{"compound": "SrRhGa", "space_group": "P4/nmm", "method": "PBEsol+DMFT", "electronic specific-heat coefficient γ [mJ/(mol K²)]": 2.043}
{"compound": "monoclinic V2MoTe6", "space_group": "C2/m", "method": "PBEsol+DMFT", "electronic specific-heat coefficient γ [mJ/(mol K²)]": 6.741}
{"compound": "hexagonal TiNiP", "space_group": "P63/mmc", "method": "PBEsol+DMFT", "electronic specific-heat coefficient γ [mJ/(mol K²)]": 7.617}
{"compound": "tetragonal TbRh2Ge2", "space_group": "I4/mmm", "method": "PBEsol+DMFT", "electronic specific-heat coefficient γ [mJ/(mol K²)]": 7.015}
{"compound": "rhombohedral Y2ScNi9", "space_group": "R-3m", "system": "at 1.5 GPa", "method": "PBEsol+DMFT", "electronic specific-heat coefficient γ [mJ/(mol K²)]": 43.97}
{"compound": "rhombohedral Al2Fe3Ge", "space_group": "R-3m", "method": "PBEsol+DMFT", "remark": "not the ground state", "electronic specific-heat coefficient γ [mJ/(mol K²)]": 110.22}
{"compound": "orthorhombic MoCo5", "space_group": "Cmmm", "method": "PBEsol+DMFT", "electronic specific-heat coefficient γ [mJ/(mol K²)]": 49.212}
{"compound": "tetragonal Zr2MoSi2", "space_group": "P4/mbm", "method": "PBEsol+DMFT", "electronic specific-heat coefficient γ [mJ/(mol K²)]": 3.870}
{"compound": "tetragonal RhCo6Ni", "space_group": "P4/mmm", "method": "PBEsol+DMFT", "electronic specific-heat coefficient γ [mJ/(mol K²)]": 90.80}
{"compound": "trigonal LiVSe2", "space_group": "P-3m1", "system": "at 4 GPa", "method": "PBEsol+DMFT", "electronic specific-heat coefficient γ [mJ/(mol K²)]": 15.244}
{"compound": "W2VS5Te", "space_group": "P3m1", "method": "PBEsol+DMFT", "electronic specific-heat coefficient γ [mJ/(mol K²)]": 12.375}
{"compound": "paramontroseite vanadium(IV) oxide (VO2)", "system": "-1.2% biaxial strain in the (010) plane", "method": "PBEsol+DMFT", "electronic specific-heat coefficient γ [mJ/(mol K²)]": 25.962}
{"compound": "CaCoRuGe2", "space_group": "I-4m2", "method": "PBEsol+DMFT", "electronic specific-heat coefficient γ [mJ/(mol K²)]": 8.320}
{"compound": "cubic CrIr3", "space_group": "Pm-3m", "method": "PBEsol+DMFT", "electronic specific-heat coefficient γ [mJ/(mol K²)]": 17.832}
{"compound": "tetragonal VZrCrRu", "space_group": "P4mm", "system": "on the lattice of TaZrCrRu", "method": "PBEsol+DMFT", "electronic specific-heat coefficient γ [mJ/(mol K²)]": 15.384}
{"compound": "Rh", "space_group": "P63/mmc", "system": "-2% biaxial strain in the (0001) plane", "method": "PBEsol+DMFT", "electronic specific-heat coefficient γ [mJ/(mol K²)]": 3.621, "measured": "unstrained Rh (Fm-3m): Sommerfeld coefficient 4.9 mJ/(mol K²) (from 1.2 to 2.0 K data)"}
{"compound": "orthorhombic NiCr", "space_group": "Pmma", "method": "PBEsol+DMFT", "electronic specific-heat coefficient γ [mJ/(mol K²)]": 8.214}
{"compound": "monoclinic Ba2Ir3RhGa10", "space_group": "Cm", "method": "PBEsol+DMFT", "electronic specific-heat coefficient γ [mJ/(mol K²)]": 14.58}
{"compound": "tetragonal TiNiCo2", "space_group": "P4/mmm", "method": "PBEsol+DMFT", "electronic specific-heat coefficient γ [mJ/(mol K²)]": 25.216}
{"compound": "rhombohedral CoPdNi5", "space_group": "R3m", "system": "(11-20) surface, 3.8 Å film", "method": "PBEsol+DMFT", "electronic specific-heat coefficient γ [mJ/(mol K²)]": 249.34}
{"compound": "LaNi4Co", "space_group": "Cmmm", "method": "PBEsol+DMFT", "electronic specific-heat coefficient γ [mJ/(mol K²)]": 63.30}
{"compound": "orthorhombic ZrIrFe", "space_group": "Imma", "method": "PBEsol+DMFT", "electronic specific-heat coefficient γ [mJ/(mol K²)]": 39.36}
{"compound": "tetragonal ZrCoSi", "space_group": "P4/nmm", "system": "(100) surface, 5.6 Å film", "method": "PBEsol+DMFT", "electronic specific-heat coefficient γ [mJ/(mol K²)]": 5.703}
{"compound": "tetragonal IrNi3Cu4", "space_group": "I4/mmm", "system": "at 15 GPa", "method": "PBEsol+DMFT", "electronic specific-heat coefficient γ [mJ/(mol K²)]": 56.888}